{"compound": "wurtzite GaN", "space_group": "P6₃mc", "system": "Ga interstitial paired with substitutional Al on the Ga site", "method": "HSE06 hybrid DFT", "remark": "the host may rearrange around Al_Ga–Ga_i(+1)", "Eb for Fermi energy at the conduction band edge (positive if bound) [eV]": 0.06, "Eb for neutral pair from neutral constituents (positive if bound) [eV]": 0.06}
{"compound": "periclase (MgO)", "system": "Mg-site vacancy paired with substitutional Li on the Mg site", "method": "r2SCAN meta-GGA", "Eb for (Li_Mg–V_Mg) (q = -1) formed from Li_Mg (q = -1) + V_Mg (q = 0) (positive if bound) [eV]": 0.02, "Eb for (Li_Mg–V_Mg) (q = -2) formed from Li_Mg (q = -1) + V_Mg (q = -1) (positive if bound) [eV]": -0.40, "Eb for (Li_Mg–V_Mg) (q = -3) formed from Li_Mg (q = -1) + V_Mg (q = -2) (positive if bound) [eV]": -0.94}
{"compound": "hexagonal La₂O₃", "space_group": "P3̄m1", "system": "oxygen–lanthanum divacancy", "method": "HSE06 hybrid DFT", "remark": "v_La–v_O(-5) may not be converged", "Eb for Fermi energy at the conduction band edge (positive if bound) [eV]": -0.59}
{"compound": "alpha-quartz O₂Si", "space_group": "P3₂21", "system": "substitutional Sn on the Si site paired with substitutional Ge on the Si site", "method": "r2SCAN meta-GGA", "remark": "the host may rearrange around Ge_Si–Sn_Si(-2); a lower state of Ge_Si–Sn_Si(-2) may be missing", "Eb for (Ge_Si–Sn_Si) (q = -2) formed from Ge_Si (q = -1) + Sn_Si (q = -1) (positive if bound) [eV]": 0.80}
{"compound": "Cu2O", "space_group": "Pn-3m", "system": "Mg on Cu's site next to Zn on Cu's site", "method": "r2SCAN meta-GGA", "Eb for (Mg_Cu–Zn_Cu) (q = +2) formed from Mg_Cu (q = +1) + Zn_Cu (q = +1) (positive if bound) [eV]": -0.24}
{"compound": "beta-Ga₂O₃", "space_group": "C2/m", "system": "substitutional Ti on the Ga site paired with substitutional N on the O site", "method": "r2SCAN meta-GGA", "remark": "N_O–Ti_Ga(+5) may not be converged; the host may rearrange around N_O–Ti_Ga(+5)", "Eb for (N_O–Ti_Ga) (q = +5) formed from N_O (q = +4) + Ti_Ga (q = +1) (positive if bound) [eV]": -1.99}
{"compound": "rutile O₂Sn", "space_group": "P4₂/mnm", "system": "substitutional Zn on the Sn site paired with substitutional Zn on the Sn site", "method": "PBE0", "remark": "the host may rearrange around Zn_Sn–Zn_Sn(-2)", "Eb for (Zn_Sn–Zn_Sn) (q = -2) formed from Zn_Sn (q = -1) + Zn_Sn (q = -1) (positive if bound) [eV]": 0.99}
{"compound": "2H-MoS₂", "system": "substitutional O on the S site paired with substitutional N on the S site", "method": "r2SCAN meta-GGA", "Eb for (N_S–O_S) (q = -1) formed from N_S (q = -1) + O_S (q = 0) (positive if bound) [eV]": 0.10}
{"compound": "m-HfO₂", "system": "substitutional S on the O site paired with substitutional Nb on the Hf site", "method": "PBE0", "remark": "Nb_Hf–S_O(+7) may not be converged; the host may rearrange around S_O(+6); S_O(+6) may not be converged; a level of Nb_Hf–S_O may be missing", "Eb for (Nb_Hf–S_O) (q = +7) formed from Nb_Hf (q = +1) + S_O (q = +6) (positive if bound) [eV]": -1.40}
{"compound": "ZB InP", "system": "substitutional O on the P site paired with substitutional Cd on the In site", "method": "HSE06 hybrid DFT", "Eb for Fermi energy at the valence band edge (positive if bound) [eV]": 0.80, "Eb for Fermi energy at mid-gap (positive if bound) [eV]": 0.80, "Eb for Fermi energy at the conduction band edge (positive if bound) [eV]": 0.59, "Eb for neutral pair from neutral constituents (positive if bound) [eV]": 1.95}
{"compound": "wurtzite AlN", "space_group": "P6₃mc", "system": "Al-site vacancy paired with substitutional B on the Al site", "method": "PBE0", "remark": "B_Al–v_Al can rearrange into a lower defect; v_Al can rearrange into a lower defect", "Eb for (B_Al–V_Al) (q = +1) formed from B_Al (q = 0) + V_Al (q = +1) (positive if bound) [eV]": 0.59, "Eb for (B_Al–V_Al) (q = 0) formed from B_Al (q = 0) + V_Al (q = 0) (positive if bound) [eV]": 0.52, "Eb for (B_Al–V_Al) (q = -1) formed from B_Al (q = 0) + V_Al (q = -1) (positive if bound) [eV]": 0.54, "Eb for (B_Al–V_Al) (q = -2) formed from B_Al (q = 0) + V_Al (q = -2) (positive if bound) [eV]": 0.45, "Eb for (B_Al–V_Al) (q = -3) formed from B_Al (q = 0) + V_Al (q = -3) (positive if bound) [eV]": 0.31}
{"compound": "GaInO₄Zn", "space_group": "P2/m", "system": "Ga-site vacancy paired with substitutional Mg on the Zn site, an ordered alloy", "method": "PBE0", "remark": "the host may rearrange around Mg_Zn–v_Ga(0); the host may rearrange around v_Ga(0); v_Ga can rearrange into a lower defect", "Eb for (Mg_Zn–V_Ga) (q = 0) formed from Mg_Zn (q = 0) + V_Ga (q = 0) (positive if bound) [eV]": 0.07}
{"compound": "CuAu-I ordered As₂GaIn", "system": "substitutional Si on the Ga site paired with substitutional Be on the Ga site, an ordered alloy", "method": "HSE06 hybrid DFT", "remark": "Be_Ga–Si_Ga(0) can rearrange into a lower defect", "Eb for Fermi energy at the valence band edge (positive if bound) [eV]": 0.25, "Eb for Fermi energy at mid-gap (positive if bound) [eV]": 0.25, "Eb for Fermi energy at the conduction band edge (positive if bound) [eV]": 0.25, "Eb for neutral pair from neutral constituents (positive if bound) [eV]": 0.88}
{"compound": "corundum (Al₂O₃)", "system": "Cu interstitial paired with substitutional Zn on the Al site", "method": "HSE06 hybrid DFT", "remark": "Zn_Al–Cu_i(+2) can rearrange into a lower defect; Zn_Al–Cu_i can rearrange into a lower defect", "Eb for Fermi energy at the valence band edge (positive if bound) [eV]": -0.03}
{"compound": "beta-N₄Si₃", "space_group": "P6₃/m", "system": "substitutional P on the Si site paired with substitutional B on the Si site", "method": "HSE06 hybrid DFT", "Eb for Fermi energy at the valence band edge (positive if bound) [eV]": 0.21, "Eb for Fermi energy at mid-gap (positive if bound) [eV]": 0.71, "Eb for neutral pair from neutral constituents (positive if bound) [eV]": 4.63}
{"compound": "zinc-blende GeSi", "system": "H interstitial paired with the F interstitial, an ordered alloy", "method": "HSE06 hybrid DFT", "remark": "F_i(+1) can rearrange into a lower defect; F_i can rearrange into a lower defect", "Eb for Fermi energy at the valence band edge (positive if bound) [eV]": 0.47}
{"compound": "ZB AsGa", "system": "substitutional Sn on the Ga site paired with substitutional Sn on the Ga site", "method": "r2SCAN meta-GGA", "Eb for (Sn_Ga–Sn_Ga) (q = +2) formed from Sn_Ga (q = +1) + Sn_Ga (q = +1) (positive if bound) [eV]": -0.28}
{"compound": "4H-SiC", "space_group": "P63mc", "system": "Sc on Si's site next to a vacancy of Si", "method": "HSE06 hybrid DFT", "remark": "Sc_Si–v_Si(-4) may not be converged; Sc_Si–v_Si can rearrange into a lower defect; v_Si can rearrange into a lower defect", "Eb for (Sc_Si–V_Si) (q = -4) formed from Sc_Si (q = -1) + V_Si (q = -3) (positive if bound) [eV]": -0.90}
{"compound": "wurtzite OZn", "space_group": "P6₃mc", "system": "O-site vacancy paired with substitutional Si on the Zn site", "method": "r2SCAN meta-GGA", "remark": "Si_Zn–v_O(+4) may not be converged", "Eb for (Si_Zn–V_O) (q = +4) formed from Si_Zn (q = +2) + V_O (q = +2) (positive if bound) [eV]": -1.61}
{"compound": "c-Si", "system": "C interstitial paired with Zn on a lattice site", "method": "r2SCAN meta-GGA", "remark": "Zn_Si–C_i(+1) can rearrange into a lower defect; Zn_Si–C_i(+1) has rearranged away from the named sites; the host may rearrange around Zn_Si–C_i(+1); Zn_Si–C_i can rearrange into a lower defect", "Eb for (Zn_Si–Cᵢ) (q = +1) formed from Zn_Si (q = 0) + Cᵢ (q = +1) (positive if bound) [eV]": 1.38}
{"compound": "α-quartz GeO2", "space_group": "P3121", "system": "vacancy of O next to a vacancy of O", "method": "HSE06 hybrid DFT", "remark": "v_O–v_O(+2) may not be converged", "Eb for (V_O–V_O) (q = +2) formed from V_O (q = 0) + V_O (q = +2) (positive if bound) [eV]": 0.56}
{"compound": "bixbyite In2O3", "space_group": "Ia-3", "system": "C on O's site next to Mo on In's site", "method": "HSE06 hybrid DFT", "remark": "the host may rearrange around C_O–Mo_In(+8); C_O–Mo_In(+8) may not be converged; C_O(+5) may not be converged; a level of C_O–Mo_In may be missing", "Eb for (C_O–Mo_In) (q = +8) formed from C_O (q = +5) + Mo_In (q = +3) (positive if bound) [eV]": -4.45}
{"compound": "monoclinic O₂Zr", "space_group": "P2₁/c", "system": "H interstitial paired with substitutional La on the Zr site", "method": "r2SCAN meta-GGA", "Eb for (La_Zr–Hᵢ) (q = +1) formed from La_Zr (q = 0) + Hᵢ (q = +1) (positive if bound) [eV]": 0.17, "Eb for (La_Zr–Hᵢ) (q = 0) formed from La_Zr (q = -1) + Hᵢ (q = +1) (positive if bound) [eV]": 0.36, "Eb for (La_Zr–Hᵢ) (q = -2) formed from La_Zr (q = -1) + Hᵢ (q = -1) (positive if bound) [eV]": 0.18}